First-principles data

Na4Sc3SbSe8 (R-3m, No. 166) by r2SCAN -> average Bader charge of Na 0.86 e, average Bader charge of Sc 1.82 e, average Bader charge of Sb 1.13 e, average Bader charge of Se -1.25 e
NiAgBi2 (P-3m1, No. 164) by r2SCAN -> average Bader charge of Ni -0.21 e, average Bader charge of Ag -0.10 e, average Bader charge of Bi 0.15 e
Na3Sb3O6(AsO4)2 (P21/c, No. 14) by r2SCAN -> average Bader charge of Na 0.90 e, average Bader charge of Sb 3.15 e, average Bader charge of As 2.84 e, average Bader charge of O -1.27 e
TaZnGa (Amm2, No. 38) by r2SCAN -> average Bader charge of Ta 0.60 e, average Bader charge of Zn -0.26 e, average Bader charge of Ga -0.34 e
Sr2CdZnO2Se2 (P3m1, No. 156) by r2SCAN -> average Bader charge of Sr 1.58 e, average Bader charge of Cd 0.86 e, average Bader charge of Zn 0.93 e, average Bader charge of O -1.41 e, average Bader charge of Se -1.06 e
KWO2F3 (Imma, No. 74) by r2SCAN -> average Bader charge of K 0.93 e, average Bader charge of W 3.15 e, average Bader charge of O -0.95 e, average Bader charge of F -0.72 e
La2Sc3In4 (P21/c) by r2SCAN -> average Bader charge of La 1.34 e, average Bader charge of Sc 1.42 e, average Bader charge of In -1.74 e
Tl4SrBr6 (R-3c) by r2SCAN+rVV10 -> average Bader charge of Tl 0.69 e, average Bader charge of Sr 1.55 e, average Bader charge of Br -0.72 e